DFT results

| Formula | Space group | Case | Functional | Result |
|---|---|---|---|---|
| Sc₄CS₃ | I4/mmm, tetragonal | (100)-oriented surface, slab thickness = 12.6 Å | r²SCAN | surface energy γ 0.7 J/m^2 |
| BiSbOS2 | P4/nmm | +1.5% biaxial strain in the (001) plane | r2SCAN+D3(BJ) | V/N 21 Å³/atom |
| zinc niobium fluoride ZnNbF₆ | P1̄, triclinic | - | r²SCAN | local magnetic moment on Nb 0.49 μB |
| thallium uranium sulfide Tl₂U₃S₈ | C2/m, monoclinic | - | r2SCAN+rVV10 | total spin moment (SOC included) 1.84 μB per formula unit |
| K₂Cu₃P₄O₁₂F₄ | P2₁/c, monoclinic | at 300 kelvin | r²SCAN | lattice thermal conductivity along the a axis within a single 100 nm grain 0.82 W/mK; b-axis lattice thermal conductivity of a single 100 nm grain 1.0 W/mK; lattice thermal conductivity κ_L of an individual 100 nm crystallite along the c axis 0.55 W/mK |
| barium rhenium hydride Ba₂ReH₇ | Fmm2, orthorhombic | - | r²SCAN | m_h* along b 3.3 mₑ; hole effective mass along the c axis 3.7 mₑ; m*_h,a 3.8 mₑ |
| scandium cobalt iridium boride ScCoIrB₂ | I4̄m2, tetragonal | - | r²SCAN | ΔH_f -0.7 eV per atom |
| In₂Ga₂AsP₂Sb | P2, monoclinic | P = 1 GPa | r²SCAN | lattice parameter a 5.847 Å; lattice constant b 5.903 Å; lattice parameter c 5.860 Å; calculated density 5.154 g cm⁻³; mean nearest-neighbor separation 2.479 Å; shortest As–neighbor distance in the first coordination shell 2.487 Å |
| strontium tin silicide Sr₄Sn₅Si₂ | P2/m, monoclinic | - | r²SCAN | EFG V_zz (Si) -1.92 ×10²¹ V/m²; EFG asymmetry parameter η at the Si site 0.81 |
| magnesium cadmium selenide Mg₄CdSe₅ | P3m1, trigonal | cadmium-site thallium (Tl_Cd) | the study of a defect (r2SCAN+rVV10, along one configuration coordinate) | defect luminescence FWHM at 300 K 0.37 eV; Huang-Rhys factor of the defect 17.8 |
| ZnMnP₂O₇ | P2₁/c, monoclinic | - | r2SCAN+U | V/N 11 Å³/atom |
| HfInBi₂ intermetallic | R3̄m, rhombohedral | - | r2SCAN+rVV10 | ε′(633 nm) -6.8; dielectric loss factor ε″ at 633 nm wavelength 29 |